Calculated properties

Within r2SCAN+U, Mn9O10 in P2 is found to have a conventional cell volume (19 atoms) of 255.7 Å³ and a volume per atom of 13.46 Å³.